First-principles data

B3N2P [I-4m2, No. 119], +0.75% biaxial strain in the (110) plane; PBEsol; computed minimum direct energy gap: 1.451 eV
Zr4Ir7Ga6 [Im-3m]; r2SCAN; DOS(EF): 0.81 per eV per atom
Y8C3Se4S [R-3m, No. 166]; r2SCAN; avg. Bader vol. (Y): 14.9 Å³; avg. Bader vol. (C): 22.1 Å³; avg. Bader vol. (Se): 30.3 Å³; avg. Bader vol. (S): 25.7 Å³
CsNiThSe3 [P-1]; r²SCAN+rVV10; net spin moment: 0.00 μB/atom
In3Ga3As2Sb4 [Pmm2, No. 25], B incorporated on the Ga sublattice (BGa) (site 1 of 3), 1 in 6; BEEF-vdW (remark: doubtful: it includes the strain energy of another functional's geometry); substitution energy E_sub: 1.89 eV
La3TaSeS6 [P6_3, No. 173]; HSE06; computed band gap Eg: 2.38 eV
AcNiIrO6 [P312, No. 149]; r²SCAN+U; O-site Vzz: -7.05 ×10²¹ V/m²; EFG asymmetry (O): 0.71; abs(CQ) for O: 4.36 MHz; frequency of the uppermost O NQR line: 1.21 MHz
orthorhombic LiInSe2; r²SCAN and r²SCAN+rVV10; max. EO coefficient rij: 2.96 pm/V; largest product of the cubed refractive index and the Pockels coefficient: 37.1 pm/V; maximum electro-optic figure of merit n³r/ε (ε along the field): 4.40 pm/V